Computed values

* HfSiS3 (P21/m): r2SCAN+rVV10 unit-cell volume (10 atoms) 211.4 Å³, volume per atom 21.14 Å³
* Mg5CdS6 (P31m): DFT-PBEsol cell volume V (12 atoms) 274.5 Å³, volume per atom 22.88 Å³
* K3MoTe4 (I-43m): DFT-r2SCAN cell volume (Z = 2) 614.9 Å³, volume per atom 38.43 Å³
* Cd3STe2 (P3m1): Stillinger-Weber (force field) conventional cell volume 184.3 Å³, number of formula units Z 1
* ZnCd3Te4 (P-43m): PBEsol+D3(BJ) volume of the unit cell 254.3 Å³, number of formula units Z 1, volume per atom 31.79 Å³
* CeAsSb (P4/nmm): DFT-PBEsol cell volume (6 atoms) 146.8 Å³
* Na2Ga2Te3 (C2/m): r2SCAN+rVV10 unit cell volume 819.6 Å³, number of formula units Z 4
* VMoSi2 (Pmm2): DFT-PBEsol volume of the conventional unit cell (Z = 1) 54.60 Å³
* PbSi2C2Sn (P3m1): DFT-PBEsol unit cell volume 203.3 Å³, number of atoms in the cell 12
* Pd2Cu3Au3 (P2/m): MACE-MPA-0 (machine-learned potential) unit cell volume (8 atoms) 122.8 Å³
* Sr2EuSnS4 (Cmmm): DFT-r2SCAN unit cell volume 426.1 Å³, number of atoms in the cell 16
* Ca3MoO6 (R3): DFT-PBEsol unit cell volume (hexagonal axes, Z = 3) 392.8 Å³
* chalcopyrite CdGeAs2: revTPSS unit cell volume (Z = 4) 405.1 Å³, volume per atom 25.32 Å³
* TiMoN (Fdd2): PET-OMAD-S (machine-learned potential) conventional cell volume (Z = 8) 285.0 Å³
* H8TiN2F6 (P-3m1): PET-OMat-S+D3(BJ) (machine-learned potential) cell volume (17 atoms) 142.2 Å³
* CsFe2O3Cl (P6322): DFT-PBE unit cell volume 329.3 Å³, number of formula units Z 2
* YPt2Cu (I4/mmm): DFT (LDA) unit cell volume (Z = 2) 129.1 Å³
* Nb6WAl (Cmmm): r2SCAN+SOC conventional cell volume 278.8 Å³, number of formula units Z 2
* CaCu8As4 (I4/m): SevenNet-0 (machine-learned potential) volume of the unit cell 414.5 Å³, number of formula units Z 2, volume per atom 15.94 Å³
* Pd3CuZn2 (P4/mmm): r2SCAN+rVV10 cell volume V 80.76 Å³, number of atoms in the cell 6
* VSe (P63/mmc): MACE-MPA-0 (machine-learned potential) (remark: not the ground state) unit cell volume (Z = 2) 71.70 Å³
* ReO3 (Pnna): DFT-PBE unit cell volume 225.1 Å³, number of atoms in the cell 16, volume per atom 14.07 Å³
* GeSiO4 (C2): DFT-PBEsol unit cell volume 380.1 Å³, number of atoms in the cell 24
* FeB-type YNi: r2SCAN+D4 unit cell volume (8 atoms) 159.3 Å³
* CdGa6As4Se4 (F-43m): r2SCAN+rVV10 volume of the conventional unit cell (60 atoms) 1459 Å³
* GaPO4 (Pnma): DFT-r2SCAN unit cell volume 258.2 Å³, number of formula units Z 4
* pyrite-type PtBi2 (Pa-3): DFT-PBE unit cell volume 318.9 Å³, number of formula units Z 4, volume per atom 26.57 Å³
* BaCo2O3(CO3) (P1): r2SCAN+U unit cell volume 248.8 Å³, number of atoms in the cell 20
* Ba2LaC10O3 (Pmm2): DFT-r2SCAN cell volume (Z = 2) 456.6 Å³, volume per atom 14.27 Å³
* Ta2PtCu3 (R-3m): r2SCAN+SOC cell volume V (hexagonal axes, 18 atoms) 254.2 Å³
* InAlPAs (Pmm2): DFT-PBE conventional cell volume (4 atoms) 99.14 Å³
* NaBaHfSbO6 (P42/nnm): DFT-HSE06 unit cell volume (Z = 4) 531.6 Å³, volume per atom 13.29 Å³